{"compound": "C7H10N2", "space_group": "P21/c, No. 14", "method": "r2SCAN+rVV10", "elastic constant C46 [GPa]": -2.8}
{"compound": "C28H22O2S4", "space_group": "P21/c", "system": "at 1 GPa", "method": "HSE06+D3(BJ)", "remark": "doubtful: the cell isn't fully relaxed", "theoretical min. direct gap [eV]": 1.913, "hole effective mass (harmonic mean over directions) [m0]": 1.290}